Calculated properties

Mg2CdTe3 [Cc] was studied in r2SCAN+rVV10, where its me* (DOS) equals 0.18 m_0, its effective density of states at the conduction band edge at 300 K equals 1.9e+18 cm^-3, its energy difference between the first and second conduction bands equals 0.60 eV, its hole mass equals 0.84 m_0, its hole DOS mass mdh equals 2.5 m_0 and its 300 K effective density of valence-band states NV equals 9.7e+19 cm^-3. Rb3Mn2PdCl9 [No. 164] was studied in r2SCAN+U+rVV10, where its me* (DOS) equals 2.4 m_0, its effective density of states at the conduction band edge at 300 K equals 9.5e+19 cm^-3, its ΔE to next CB (same spin) equals 0.65 eV, its hole mass equals 7.6 m_0, its hole DOS mass mdh equals 12 m_0 and its 300 K effective density of valence-band states NV equals 1.1e+21 cm^-3. Within r2SCAN+rVV10, antifluorite rubidium selenide is found to have a me* (DOS) of 0.33 m_0, an effective density of states at the conduction band edge at 300 K of 4.7e+18 cm^-3, an energy difference between the first and second conduction bands of 2.78 eV, a hole mass of 5.2 m_0, a hole DOS mass mdh of 18 m_0 and a 300 K effective density of valence-band states NV of 1.9e+21 cm^-3. Within r2SCAN, Bi2ZnO5 [Pbca] is found to have a me* (DOS) of 0.41 m_0, an effective density of states at the conduction band edge at 300 K of 6.5e+18 cm^-3, an energy difference between the first and second conduction bands of 0.31 eV, a hole mass of 6.2 m_0, a hole DOS mass mdh of 6.3 m_0 and a 300 K effective density of valence-band states NV of 4e+20 cm^-3. Within r2SCAN+rVV10, SnAs2Se4 [No. 166] is found to have a me* (DOS) of 0.23 m_0, an effective density of states at the conduction band edge at 300 K of 2.7e+18 cm^-3, an energy difference between the first and second conduction bands of 0.58 eV, a hole mass of 0.32 m_0, a hole DOS mass mdh of 1.6 m_0 and a 300 K effective density of valence-band states NV of 5.2e+19 cm^-3. Ba3(PO4)2 (barium phosphate) [No. 166] was studied in r2SCAN, where its me* (DOS) equals 3.3 m_0, its effective density of states at the conduction band edge at 300 K equals 1.5e+20 cm^-3, its energy difference between the first and second conduction bands equals 0.00 eV, its hole mass equals 3.1 m_0, its hole DOS mass mdh equals 5.0 m_0 and its 300 K effective density of valence-band states NV equals 2.8e+20 cm^-3. SnGe2F6 [No. 15] was studied in r2SCAN+rVV10, where its me* (DOS) equals 1.7 m_0, its effective density of states at the conduction band edge at 300 K equals 5.6e+19 cm^-3, its energy difference between the first and second conduction bands equals 0.00 eV, its hole mass equals 2.1 m_0, its hole DOS mass mdh equals 4.0 m_0 and its 300 K effective density of valence-band states NV equals 2e+20 cm^-3. Ba2PdUO6 [C2/m] was studied in r2SCAN, where its me* (DOS) equals 40 m_0, its effective density of states at the conduction band edge at 300 K equals 6.3e+21 cm^-3, its energy difference between the first and second conduction bands equals 0.03 eV, its hole mass equals 2.0 m_0, its hole DOS mass mdh equals 3.7 m_0 and its 300 K effective density of valence-band states NV equals 1.8e+20 cm^-3. Within r2SCAN+U+rVV10, Cs3NaV2Cl9 [No. 12] is found to have a me* (DOS) of 11 m_0, an effective density of states at the conduction band edge at 300 K of 9.2e+20 cm^-3, a ΔE to next CB (same spin) of 1.98 eV, a hole mass of 16 m_0, a hole DOS mass mdh of 8.7 m_0 and a 300 K effective density of valence-band states NV of 6.5e+20 cm^-3. Within r2SCAN, AgBiCdF6 [No. 174] is found to have a me* (DOS) of 2.4 m_0, an effective density of states at the conduction band edge at 300 K of 9.4e+19 cm^-3, an energy difference between the first and second conduction bands of 1.13 eV, a hole mass of 16 m_0, a hole DOS mass mdh of 22 m_0 and a 300 K effective density of valence-band states NV of 2.6e+21 cm^-3. K2SmP2S7 [No. 5] was studied in r2SCAN+rVV10, where its me* (DOS) equals 2.4 m_0, its effective density of states at the conduction band edge at 300 K equals 9.1e+19 cm^-3, its energy difference between the first and second conduction bands equals 0.12 eV, its hole mass equals 1.6 m_0, its hole DOS mass mdh equals 3.0 m_0 and its 300 K effective density of valence-band states NV equals 1.3e+20 cm^-3. Li4Sc3AlSe8 [No. 166] was studied in r2SCAN, where its me* (DOS) equals 0.67 m_0, its effective density of states at the conduction band edge at 300 K equals 1.4e+19 cm^-3, its energy difference between the first and second conduction bands equals 0.40 eV, its hole mass equals 0.57 m_0, its hole DOS mass mdh equals 1.6 m_0 and its 300 K effective density of valence-band states NV equals 5.2e+19 cm^-3.